DFT results

ReSeTe [P1̄] was studied in r²SCAN+D3(BJ), where its formation energy per atom equals -0.3 eV/atom.
Bi₂Zn₂Sr [I4/mmm] was studied in r²SCAN+rVV10, where its formation energy per atom equals -0.3 eV/atom.
InMg₂Pt₃ [P4/mmm] was studied in PBEsol, where its formation energy per atom equals -0.7 eV/atom.
Within BEEF-vdW, Ni₃Co₃Ir [R3m] (remark: doubtful: it includes the strain energy of another functional's geometry) is found to have a formation energy per atom of 0.1 eV/atom.
Within r2SCAN, Ti₃PdSr₄O₁₂ [P1̄] is found to have a formation energy per atom of -3.0 eV/atom.
TiPb₃O₄ [P2₁/m] (no spin) was studied in r²SCAN+U+rVV10, where its formation energy per atom equals -1.9 eV/atom.
Experimentally, Ni2Al3 (hexagonal, P-3m1) has a formation enthalpy of -282.4 kJ/mol (298 K). Ni2Al3 [I4/mmm] was studied in HSE06, where its formation energy per atom equals -0.6 eV/atom.
Er₃NdS₆ [P2₁/m] was studied in r2SCAN, where its formation energy per atom equals -2.4 eV/atom.
CoNa₃Cl₆ [P1̄] was studied in r²SCAN+U, where its formation energy per atom equals -1.5 eV/atom.
Al₄Ru₄Co₄MnSc₃ [P4̄3m] was studied in r2SCAN, where its formation energy per atom equals -0.5 eV/atom.
half-Heusler NiYSb was studied in r2SCAN, where its formation energy per atom equals -1.0 eV/atom.
Experiment gives SnF2 (monoclinic, C2/c) a formation enthalpy of -649 kJ/mol. Within r²SCAN+rVV10, SnF₂ [P3̄m1] is found to have a formation energy per atom of -2.3 eV/atom.
Li₂CsAs [R3̄m] was studied in AM05, where its formation energy per atom equals -0.5 eV/atom.
Within r2SCAN, Zn₂Au₂ZrMg [P3̄m1] is found to have a formation energy per atom of -0.5 eV/atom.
NiAgBaF₆ [C2] was studied in r²SCAN+U, where its formation energy per atom equals -2.6 eV/atom.
Sr₆CaHfB₆O₁₈ [R3̄] was studied in r2SCAN, where its formation energy per atom equals -3.1 eV/atom.